First-principles data

Task: estimate the r2SCAN+rVV10 result for KPdTe (potassium palladium telluride) (Pmma).
Answer: D_calc 4.94 g/cc, ΔE vs. competing phases 228 meV atom⁻¹, E_coh 3.18 eV/atom and total DOS at the Fermi energy 0.62 per eV per atom

Q: What does DFT (r2SCAN) give for Mg3H(BH4)5 (Cc)?
A: The D_calc is 0.86 g/cc, the ΔE vs. competing phases is 16 meV atom⁻¹ and the E_coh is 3.17 eV/atom.

Task: estimate the r2SCAN+U+rVV10 result for KMnO2 (potassium manganese oxide) (Cmc21).
Answer: D_calc 4.06 g/cc

Q: What does DFT (r2SCAN) give for Zr3TaCN3 (P4/mmm)?
A: The D_calc is 8.91 g/cc, the E_coh is 7.41 eV/atom and the total DOS at the Fermi energy is 0.32 per eV per atom.

Q: What does r2SCAN+rVV10 give for LiBeN (lithium beryllium nitride) (P63/mmc)?
A: The D_calc is 2.17 g/cc and the E_coh is 4.42 eV/atom.

Task: estimate the DFT (r2SCAN) result for Li9Hg intermetallic (P4/mmm).
Answer: D_calc 2.19 g/cc, ΔE vs. competing phases 26 meV atom⁻¹, E_coh 1.56 eV/atom and total DOS at the Fermi energy 0.41 per eV per atom

Task: estimate the r2SCAN+rVV10 result for tetragonal NbO(PO4).
Answer: D_calc 4.10 g/cc, ΔE vs. competing phases -51 meV atom⁻¹ and E_coh 6.24 eV/atom

Q: What does DFT (PBE) give for YMgAu2 (Fm-3m)?
A: The D_calc is 10.05 g/cc, the ΔE vs. competing phases is -35 meV atom⁻¹, the E_coh is 3.74 eV/atom and the total DOS at the Fermi energy is 0.53 per eV per atom.

Q: What does r2SCAN+rVV10 give for HgPd3Te2 (mercury palladium telluride) (P-3m1)?
A: The D_calc is 9.71 g/cc, the ΔE vs. competing phases is 158 meV atom⁻¹, the E_coh is 3.37 eV/atom and the total DOS at the Fermi energy is 0.44 per eV per atom.

Q: What does DFT (PBEsol) give for In4Sn intermetallic (P3m1)?
A: The D_calc is 7.45 g/cc and the total DOS at the Fermi energy is 0.43 per eV per atom.

Q: What does optB86b-vdW give for LiO2 (lithium oxide) (C2/m)?
A: The D_calc is 1.93 g/cc.

Task: estimate the DFT (LDA) result for LiSrSb (lithium strontium antimonide) (F-43m).
Answer: D_calc 3.80 g/cc

Q: What does DFT (r2SCAN) give for K3BaCu7S6 (potassium barium copper sulfide) (C2/m)?
A: The D_calc is 4.08 g/cc, the ΔE vs. competing phases is -8 meV atom⁻¹ and the E_coh is 3.79 eV/atom.

Task: estimate the DFT (r2SCAN) result for LuCoH3 (Cmcm).
Answer: D_calc 9.13 g/cc, ΔE vs. competing phases 15 meV atom⁻¹ and E_coh 3.75 eV/atom

Task: estimate the DFT (r2SCAN) result for Na2Rh3PdB4 (sodium rhodium palladium boride) (C2).
Answer: D_calc 5.95 g/cc, ΔE vs. competing phases 28 meV atom⁻¹, E_coh 5.03 eV/atom and total DOS at the Fermi energy 0.19 per eV per atom

Q: What does optB86b-vdW give for PSI3 (R3m)?
A: The D_calc is 3.54 g/cc and the ΔE vs. competing phases is 117 meV atom⁻¹.

Task: estimate the r2SCAN+rVV10 result for SnGe4Te5 (I4/mmm).
Answer: D_calc 6.35 g/cc, E_coh 3.28 eV/atom and total DOS at the Fermi energy 0.02 per eV per atom

Task: estimate the r2SCAN+rVV10 result for brucite-type Mn(OH)2.
Answer: D_calc 3.41 g/cc and E_coh 4.18 eV/atom
Experimentally, it has a density of 3.258 g/cm³.

Q: What does DFT (r2SCAN) give for CdCr2Se3S (Imm2)?
A: The D_calc is 5.30 g/cc, the ΔE vs. competing phases is 8 meV atom⁻¹ and the E_coh is 3.53 eV/atom.

Q: What does DFT (r2SCAN) give for La2TiN3H (Immm)?
A: The D_calc is 6.37 g/cc, the ΔE vs. competing phases is -14 meV atom⁻¹ and the E_coh is 5.65 eV/atom.

Q: What does DFT (PBE) give for ZrNiBi intermetallic (F-43m)?
A: The D_calc is 9.59 g/cc, the ΔE vs. competing phases is 73 meV atom⁻¹, the E_coh is 4.82 eV/atom and the total DOS at the Fermi energy is 0.71 per eV per atom.

Q: What does DFT (r2SCAN) give for Sn2O(SO4) (C2/m)?
A: The D_calc is 4.93 g/cc and the E_coh is 4.37 eV/atom.
Experiment gives Sn2O(SO4) (P-421c) a density of 4.35 g/cm³ (calculated from X-ray cell).

Task: estimate the DFT (r2SCAN) result for Ti3Tc intermetallic (Immm).
Answer: D_calc 6.23 g/cc, E_coh 5.40 eV/atom and total DOS at the Fermi energy 1.03 per eV per atom

Q: What does DFT (r2SCAN) give for CaFe2Cr3O8 (calcium iron chromium oxide) (R-3m)?
A: The D_calc is 4.73 g/cc, the E_coh is 5.41 eV/atom and the total DOS at the Fermi energy is 0.63 per eV per atom.